Computed values

Y6C2NSe3 (space group C2/m) was studied in r²SCAN, where its minimum yttrium–carbon bond distance d_min equals 2.53 Å, its minimum yttrium–nitrogen bond distance d_min equals 2.53 Å and its minimum yttrium–selenium bond distance d_min equals 2.90 Å.

Pd2AlSi (space group P21/c) was studied in PBEsol, where its DOS near EF (about ±0.4 eV) equals 0.238 states/eV per atom.